We ran DFT (r2SCAN) on LaRhGe (P21/c) and found that its unit cell volume is 262.7 Å³ and its number of formula units Z is 4.
When Pb₄Se₃S (Pm3̄m, #221) is calculated with r2SCAN+rVV10, the unit cell volume (8 atoms) is 226.3 Å³.
When MgSe₂ (C2/m, #12) is calculated with SevenNet-0 (machine-learned potential), the unit cell volume is 146.8 Å³, the number of formula units Z is 2 and the volume per atom is 24.47 Å³.
When ScIrNiIn (F4̄3m, #216) is calculated with optPBE-vdW, the unit cell volume (Z = 4) is 264.8 Å³.
When Ga2AlP2As (Imm2) is calculated with PET-OMat-S (machine-learned potential), the conventional cell volume is 261.1 Å³ and the number of formula units Z is 2.
When Sc₃InGaN₅ (R3m, #160) is calculated with SevenNet-l3i5 (machine-learned potential), the unit-cell volume (hexagonal axes, 30 atoms) is 345.7 Å³.
We ran PET-OMat-S (machine-learned potential) on Ba₂SrCu₃As₃ (R32, #155) and found that its unit cell volume (hexagonal axes, 54 atoms) is 1337 Å³.
When Ti₄Ru₂NiPtBi₄ (I4̄, #82) is calculated with hybrid DFT (HSE06), the cell volume is 472.0 Å³ and the number of atoms in the cell is 24.
When hexagonal close-packed Lu is calculated with DFT-PBEsol, the unit cell volume (2 atoms) is 55.04 Å³.
We ran DFT (LDA) on Sn₂OF₅ (C2/m, #12) and found that its unit cell volume (Z = 4) is 436.7 Å³ and its volume per atom is 13.65 Å³.
When TiIrZnCu (F4̄3m, #216) is calculated with hybrid DFT (HSE06), the volume of the unit cell (Z = 4) is 223.9 Å³.
We ran DFT-PBE on zinc-blende SiGe and found that its conventional cell volume is 175.3 Å³, its number of formula units Z is 4 and its volume per atom is 21.91 Å³.